First-principles data

[PBEsol] TlFeF6 (R-3): calculated VBM–CBM gap = 0.8 eV
[r2SCAN+rVV10] C16H18Cl2N2Pd (P-1): calculated VBM–CBM gap = 2.4 eV